Computed values

| formula | symmetry | method | magnetic moment [μB per atom] |
|---|---|---|---|
| orthorhombic ScZr3C3O | Amm2 | r2SCAN | 0.00 |
| LiMoO2 | F-43m | HSE06 | 0.00 |
| trigonal Mn3Rh2Pt | P-3m1 | HSE06 | 2.38 |
| trigonal BaRuFeSe6 | P312 | PBEsol+SOC | 0.15 |